Calculated properties

orthorhombic magnesium silicon nitride, ytterbium substituting for magnesium by r²SCAN with HSE06 band edges -> transition level above valence band (+1/0) 2.60 eV, transition level below conduction band (+1/0) 2.93 eV
cesium rubidium cadmium hydride (CsRb$_2$CdH$_5$) (space group No. 140), barium substituting for rubidium by DD-RSH-CAM (remark: further charges may be stable) -> transition level above valence band (+1/-1) 4.35 eV, transition level below conduction band (+1/-1) 0.92 eV
bismuth oxyselenide (space group No. 139), selenium vacancy by DD-RSH-CAM (remark: further charges may be stable) -> transition level above valence band (+2/+1) 1.03 eV, transition level below conduction band (+2/+1) 0.00 eV, transition level above valence band (+1/0) 1.03 eV, transition level below conduction band (+1/0) 0.00 eV
w-aluminum nitride, carbon-hydrogen pair (C$_\text{N}$–H$_\text{i}$) by HSE06 -> transition level above valence band (+1/0) 0.49 eV, transition level below conduction band (+1/0) 5.11 eV, transition level above valence band (0/-2) 4.49 eV, transition level below conduction band (0/-2) 1.11 eV
non-crystalline Si$_3$N$_4$, selenium substituting for nitrogen, site-averaged by HSE06 (remark: this method failed its lab check in oxides; a learned potential made the glass) -> transition level above valence band (+1/-1) 2.40 eV, transition level below conduction band (+1/-1) 1.81 eV
Cu2AlBS4 (space group I-4), Si on B's site by DD-RSH-CAM -> transition level above valence band (+1/-1) 2.85 eV, transition level below conduction band (+1/-1) 0.72 eV
ScSiTe$_3$ (space group No. 162), hydrogen interstitial by HSE06 -> transition level above valence band (+1/-1) 0.76 eV, transition level below conduction band (+1/-1) 0.48 eV
non-crystalline Al$_2$HfO$_5$, aluminum on the hafnium site, site-averaged by HSE06 (remark: this method failed its lab check; a learned potential made the glass; the carrier often lies away from the defect) -> transition level above valence band (0/-1) 1.25 eV, transition level below conduction band (0/-1) 4.48 eV
2H-tungsten diselenide, chlorine substituting for selenium by HSE06 -> transition level above valence band (+1/0) 1.23 eV, transition level below conduction band (+1/0) 0.29 eV
strontium lutetium copper sulfide (SrLuCuS$_3$) (space group No. 63), copper vacancy by DD-RSH-CAM (remark: further charges may be stable) -> transition level above valence band (+1/-1) 0.49 eV, transition level below conduction band (+1/-1) 2.30 eV
InSb$_2$S$_4$Cl (space group No. 12), magnesium substituting for indium by r²SCAN+rVV10 with HSE06 band edges -> transition level above valence band (0/-1) 0.01 eV, transition level below conduction band (0/-1) 2.19 eV
yttrium carbodiimide (space group No. 12), nitrogen self-interstitial by DD-RSH-CAM (remark: further charges may be stable) -> transition level above valence band (-1/-3) 3.56 eV, transition level below conduction band (-1/-3) 0.98 eV
hafnon (hafnium silicate), fluorine-hydrogen pair (F$_\text{O}$–H$_\text{i}$) by PBE0 -> transition level above valence band (+2/0) 4.32 eV
titanium ruthenium arsenide (Ti$_2$Ru$_3$As$_2$) (space group No. 160), carbon substituting for arsenic, Wyckoff position 3a (0, 0, 0.25) by r²SCAN with HSE06 band edges -> transition level above valence band (0/-1) 0.00 eV, transition level below conduction band (0/-1) 0.89 eV
Sr4Ta2O9 (space group P63/m), Li on Sr's site, site 4f at 1/3 2/3 0.14 by DD-RSH-CAM -> transition level above valence band (+1/-1) 2.41 eV, transition level below conduction band (+1/-1) 5.21 eV
potassium sodium tin phosphide (K$_3$Na$_2$SnP$_3$) (space group No. 64), sodium on the tin site by DD-RSH-CAM -> transition level above valence band (-1/-2) 1.51 eV, transition level below conduction band (-1/-2) 0.75 eV, transition level above valence band (-2/-3) 1.87 eV, transition level below conduction band (-2/-3) 0.39 eV
In$_2$ZnSe$_2$S$_2$ (space group No. 1), selenium vacancy, Wyckoff position 1a (0.92, 0.86, 0.27) by HSE06 -> transition level above valence band (+2/0) 0.73 eV, transition level below conduction band (+2/0) 1.45 eV
amorphous InGaZnO4, Cd on Zn's site, mean over sites by r²SCAN (remark: the same calculation in HSE06 failed its lab check; a learned potential made the glass) -> transition level above valence band (+1/0) 0.00 eV
cubic Y2O3 (space group Ia-3), Ca on Y's site next to Zr on Y's site by PBE0 -> transition level above valence band (+1/0) 0.78 eV, transition level above valence band (0/-1) 5.81 eV, transition level above valence band (-1/-2) 5.97 eV
Mg$_3$SeS$_2$ (space group No. 71), magnesium self-interstitial by HSE06 (remark: further charges may be stable) -> transition level above valence band (+2/+1) 2.91 eV, transition level below conduction band (+2/+1) 0.32 eV
Hf$_3$SiO$_8$ (space group No. 121), hydrogen interstitial by HSE06 -> transition level above valence band (+1/-1) 4.25 eV, transition level below conduction band (+1/-1) 2.07 eV
monoclinic hafnium oxide (space group No. 14), niobium-sulfur pair (Nb$_\text{Hf}$–S$_\text{O}$) by PBE0 (remark: some electrons of Nb_Hf–S_O(-2) may be the host's own; a level of Nb_Hf–S_O may be missing) -> transition level above valence band (-1/-2) 5.94 eV
HfS2 (space group R-3m), S vacancy by r²SCAN+rVV10 with HSE06 band edges (remark: further charges may be stable) -> transition level above valence band (+2/+1) 1.70 eV, transition level below conduction band (+2/+1) 0.08 eV, transition level above valence band (+1/0) 1.76 eV, transition level below conduction band (+1/0) 0.02 eV
Na$_2$Sb$_4$O$_7$ (space group No. 15), tin substituting for antimony, Wyckoff site 8f, x = 0.14, y = 0.25, z = 0.68 by r²SCAN with HSE06 band edges -> transition level above valence band (+1/0) 1.04 eV, transition level below conduction band (+1/0) 3.00 eV, transition level above valence band (0/-1) 1.41 eV, transition level below conduction band (0/-1) 2.63 eV
ordered Mg$_{0.5}$Zn$_{0.5}$Se (space group No. 122), aluminum substituting for magnesium by DD-RSH-CAM -> transition level above valence band (+1/0) 3.80 eV, transition level below conduction band (+1/0) 0.04 eV
delafossite copper indium oxide, chlorine substituting for oxygen by HSE06 -> transition level above valence band (+1/0) 1.59 eV, transition level below conduction band (+1/0) 0.10 eV
non-crystalline Si$_2$N$_2$O, magnesium interstitial, site-averaged by r²SCAN (remark: the same calculation in HSE06 failed its lab check in oxides; a learned potential made the glass) -> transition level above valence band (+2/+1) 1.93 eV, transition level above valence band (+1/0) 2.08 eV, transition level above valence band (+2/0) 2.00 eV
KNa2YSi6O15 (space group Imma), F on O's site, site 16j at 0.19 0.09 0.08 by HSE06 -> transition level above valence band (+1/-1) 5.30 eV, transition level below conduction band (+1/-1) 1.41 eV
Hg$_2$CuBS$_4$ (space group No. 82), nitrogen substituting for sulfur by r²SCAN with HSE06 band edges -> transition level above valence band (+1/-1) 0.35 eV, transition level below conduction band (+1/-1) 0.91 eV
lutetium zirconium oxide (Lu$_2$ZrO$_5$) (space group No. 63), zirconium self-interstitial by DD-RSH-CAM -> transition level above valence band (+1/0) 6.14 eV, transition level below conduction band (+1/0) 1.22 eV, transition level above valence band (0/-1) 6.75 eV, transition level below conduction band (0/-1) 0.61 eV, transition level above valence band (-1/-2) 6.98 eV, transition level below conduction band (-1/-2) 0.38 eV
sodium dysprosium chloride (Na$_3$DyCl$_6$) (space group No. 14), magnesium substituting for sodium, Wyckoff position 2a (0, 0, 0) by r²SCAN+rVV10 with HSE06 band edges (remark: further charges may be stable; 4f levels left out) -> transition level above valence band (+1/0) 5.36 eV, transition level below conduction band (+1/0) 1.41 eV
non-crystalline LaAlO$_3$, germanium substituting for lanthanum, site-averaged by HSE06 (remark: this method failed its lab check; a learned potential made the glass) -> transition level above valence band (+1/0) 3.76 eV, transition level below conduction band (+1/0) 1.51 eV, transition level above valence band (0/-1) 2.45 eV, transition level below conduction band (0/-1) 2.81 eV, transition level above valence band (+1/-1) 3.11 eV, transition level below conduction band (+1/-1) 2.16 eV